Simulation summary

CsTe2O6 [R-3m] by r2SCAN => ρ 5.66 g/cm3, energy relative to the most stable decomposition products -98 meV/atom, cohesive energy Ec 3.76 eV atom⁻¹